DFT results

Al2Cu2Rh (P3m1); HSE06; enthalpy of formation -0.44 eV per atom
CoNbRu3Ti3 (Amm2); MACE-MPA-0 (machine-learned potential); enthalpy of formation -0.53 eV per atom
Ga2InN6Sc2Y (Cm); r²SCAN+SOC; enthalpy of formation -1.05 eV per atom
PdGeF6 (P-31c); r2SCAN; enthalpy of formation -2.19 eV per atom
Au4Ga2Sn5 (C2/m); r2SCAN; enthalpy of formation -0.07 eV per atom
Au4CaInY2 (R-3m); r2SCAN; enthalpy of formation -0.83 eV per atom
CsHNi (Cmcm); r2SCAN; enthalpy of formation 0.07 eV per atom
RbAgZrTe3 (P21/m); r²SCAN+rVV10; enthalpy of formation -0.95 eV per atom
C11H12Cl2 (P-1); r²SCAN+rVV10; enthalpy of formation 0.12 eV per atom
Ir4SrY (F-43m); PBEsol; enthalpy of formation -0.49 eV per atom
Ba3HfP6Zr2 (C2/m); vdW-DF3-opt1; enthalpy of formation -1.22 eV per atom
Bi4Pd (P4/nbm); r²SCAN+rVV10; enthalpy of formation -0.08 eV per atom
Ni-diopside (CaNiO6Si2); r2SCAN; enthalpy of formation -2.79 eV per atom
CaNb4O8 (Cm); r2SCAN; enthalpy of formation -2.88 eV per atom
B4Nb3 (Immm); r2SCAN; enthalpy of formation -0.84 eV per atom
Ag2CdSeSiTe3 (Cm); HSE06; enthalpy of formation -0.32 eV per atom